BaHCl2 [P2/m]
functional: DFT (PBEsol)
volume of the conventional unit cell (8 atoms): 191.1 Å³

magnesium orthostannate [Pbam]
functional: MACE-MPA-0 (machine-learned potential)
volume of the conventional unit cell (14 atoms): 161.6 Å³

Ti3Co4In [P4/mmm]
functional: DFT (r2SCAN)
volume of the conventional unit cell: 109.4 Å³
number of atoms in the cell: 8

BaSrPd2Ge6 [Amm2]
functional: DFT (PBEsol)
volume of the conventional unit cell: 413.7 Å³
number of formula units Z: 2
volume per atom: 20.69 Å³

TaNbC [P3m1]
functional: DFT (r2SCAN)
volume of the conventional unit cell: 41.93 Å³
number of formula units Z: 1

Sr2Nb5O9 [P4/mmm]
functional: r2SCAN+rVV10
volume of the conventional unit cell (Z = 1): 205.8 Å³
volume per atom: 12.86 Å³

YSc4S6 [Cmcm]
functional: DFT (r2SCAN)
volume of the conventional unit cell: 847.4 Å³
number of atoms in the cell: 44

BaSrSbI [R3m]
functional: DFT (PBEsol)
volume of the conventional unit cell (hexagonal axes, 12 atoms): 494.6 Å³

Zr3TiN4 [Cmmm]
functional: DFT (r2SCAN)
volume of the conventional unit cell: 183.4 Å³
number of formula units Z: 2

AgCu2PSe4 [I-42m]
functional: PET-MAD-S 1.6 (machine-learned potential)
volume of the conventional unit cell (Z = 2): 348.8 Å³
volume per atom: 21.80 Å³

ZnH2CdO2Cl2 [P3m1]
functional: r2SCAN+D4
volume of the conventional unit cell: 109.6 Å³
number of formula units Z: 1

hafnium(IV) sulfide [Fm-3m]
functional: PET-OMat-S (machine-learned potential)
volume of the conventional unit cell (12 atoms): 241.9 Å³

Sc3Au4 [I4/mmm]
functional: HSE03
volume of the conventional unit cell (14 atoms): 273.3 Å³
volume per atom: 19.52 Å³

thallium hexachlorostannate [Fm-3m]
functional: HSEsol
volume of the conventional unit cell: 973.1 Å³
number of formula units Z: 4

EuAg2Te2 [P-3m1]
functional: r2SCAN+rVV10
volume of the conventional unit cell (5 atoms): 140.2 Å³

SrCo2As2 [I4/mmm]
functional: BEEF-vdW
volume of the conventional unit cell (Z = 2): 186.0 Å³